{"formula": "KCu2TaSe4", "sg": "Ama2", "xc": "r2SCAN+rVV10", "elastic constant (C44) [GPa]": 9.7, "elastic constant (C55) [GPa]": 9.5, "elastic constant (C66) [GPa]": 7.5}
{"formula": "Nb₃Te₂", "sg": "I4/mmm, #139", "xc": "rev-vdW-DF2", "remark": "without LO-TO splitting", "highest zone-center phonon [cm-1]": 257}
{"formula": "C₁₆H₂₂Br₆F₂P₂Sn", "sg": "P-1, #2", "xc": "rVV10", "bulk modulus [GPa]": 10}
{"formula": "Sr₃CdTa₂O₉", "sg": "C2, #5", "xc": "r2SCAN meta-GGA", "mean Bader charge (Sr) [e]": 1.64, "mean Bader charge (Cd) [e]": 1.34, "mean Bader charge (Ta) [e]": 2.97, "mean Bader charge (O) [e]": -1.35}
{"formula": "LaCu₅Ag", "sg": "Pnma, #62", "xc": "r2SCAN meta-GGA", "field gradient Vzz (La) [×10²¹ V/m²]": 2.56, "field gradient's asymmetry (La)": 0.28, "quadrupole coupling size (La) [MHz]": 12.8, "highest NQR line (La) [MHz]": 2.72, "field gradient Vzz (Ag) [×10²¹ V/m²]": -1.90, "field gradient's asymmetry (Ag)": 0.85}
{"formula": "Cs2Gd6N2Te7", "sg": "C2/m", "xc": "r2SCAN+rVV10", "mean on site force constant (Cs) [N/m]": 22, "mean on site force constant (Gd) [N/m]": 139, "mean on site force constant (N) [N/m]": 164, "mean on site force constant (Te) [N/m]": 77}
{"formula": "W₂NbMo₅", "sg": "C2/m, #12", "xc": "MACE-MPA-0 (machine-learned potential)", "bulk modulus [GPa]": 312}
{"formula": "wurtzite GaN", "sg": "P63mc", "case": "interstitial F next to interstitial F", "xc": "HSE06 hybrid DFT", "remark": "the host may rearrange around F_i–F_i(+2); a lower state of F_i–F_i(+2) may be missing; F_i can rearrange into a lower defect", "binding energy (positive if they attract) (Fermi level at the valence band's top) [eV]": 3.89}
{"formula": "LiCr2O4", "sg": "Fd-3m", "xc": "r2SCAN+U", "density [g/cm³]": 4.21, "energy above competing phases [meV/atom]": 30, "states at Fermi level [per eV per atom]": 0.59}
{"formula": "YAg₃S₃", "sg": "R-3, #148", "case": "p-type carriers", "xc": "r2SCAN + SOC", "Seebeck coefficient at 300 K (doping 1e+18 per cm³) [μV/K]": 583, "Seebeck coefficient at 300 K (doping 1e+19 per cm³) [μV/K]": 390, "Seebeck coefficient at 300 K (doping 1e+20 per cm³) [μV/K]": 222, "Seebeck coefficient at 300 K (doping 1e+21 per cm³) [μV/K]": 78}
{"formula": "Ba2MgGa3Ge4", "sg": "P-4m2", "xc": "r2SCAN meta-GGA", "field gradient Vzz (Ba) [×10²¹ V/m²]": 2.60, "field gradient's asymmetry (Ba)": 0.46, "quadrupole coupling size (Ba) [MHz]": 14.8, "highest NQR line (Ba) [MHz]": 7.68, "field gradient Vzz (Mg) [×10²¹ V/m²]": -0.12, "field gradient's asymmetry (Mg)": 0.00}
{"formula": "Bi2GeS4", "sg": "Pnma", "xc": "r2SCAN+rVV10", "vibrational free energy (50 K) [meV/atom]": 27, "vibrational free energy (100 K) [meV/atom]": 21, "vibrational free energy (200 K) [meV/atom]": -2, "vibrational free energy (298 K) [meV/atom]": -37, "vibrational free energy (600 K) [meV/atom]": -186, "vibrational free energy (1000 K) [meV/atom]": -443}
{"formula": "wurtz-kesterite Li₂ZnSnSe₄", "case": "Li vacancy defect (Vac_Li), crystallographic site 2a located at 0.25, 0.34, 0.76", "xc": "r2SCAN with HSE06 band edges", "remark": "further charges may be stable", "emission width at 300 K (electron capture at charge 0) [eV]": 0.33}
{"formula": "Na₂CdBr₄", "sg": "Cmmm, #65", "xc": "r2SCAN+rVV10", "highest vibration at Γ, without the longitudinal shift [cm⁻¹]": 200, "strongest Raman line between 120 and 400 cm⁻¹ [cm⁻¹]": 134, "scattering efficiency of the strongest Raman line between 120 and 400 cm⁻¹ [10⁻⁹ per cm and steradian]": 196.3, "share of the strongest Raman line between 120 and 400 cm⁻¹ in the spectrum's area [%]": 69, "scattering efficiency of all the Raman lines between 120 and 400 cm⁻¹, longitudinal ones aside [10⁻⁹ per cm and steradian]": 243.6}
{"formula": "MgRh₂PdBi₂", "sg": "Cmmm, #65", "xc": "r2SCAN meta-GGA", "calculated band gap [eV]": 0.00}
{"formula": "Ti2Nb2AgCu5", "sg": "P4mm", "xc": "r2SCAN+rVV10", "remark": "doubtful: it includes the strain energy of another functional's geometry", "formation energy [eV/atom]": 0.05}